At the r²SCAN+U level, cubic Sr2NiMoO6 shows a computed hydrostatic deformation potential of the lowest direct gap (dE/d ln V) of 2.82 eV, a d ln μ/d ln V of the magnetic moment μ of -0.02 and a bulk modulus (K) of 155 GPa.